When Cr₂Nb₄O₁₃ (space group Cm, monoclinic) is calculated with r2SCAN+U, the calculated smallest valence-to-conduction band separation at the same k-point is 0.84 eV.
We ran r²SCAN on Na(NH₃)H (space group Cc, monoclinic) and found that its calculated smallest valence-to-conduction band separation at the same k-point is 4.32 eV.
When strontium carbonate (space group P2₁2₁2₁, orthorhombic) is calculated with HSE, the calculated smallest valence-to-conduction band separation at the same k-point is 6.86 eV.
We ran HSE on CsYS₂ (space group R3̄m, rhombohedral) and found that its calculated smallest valence-to-conduction band separation at the same k-point is 3.71 eV.